Simulation summary

Calculations on Cu6RhNi (space group #38) with r2SCAN yield a unit cell volume of 187.0 Å³, a number of atoms in the cell of 16 and a volume per atom of 11.69 Å³.

Calculations on VTiN2 (space group #166) with r2SCAN yield a unit cell volume (hexagonal axes) of 218.0 Å³ and a number of formula units Z of 6.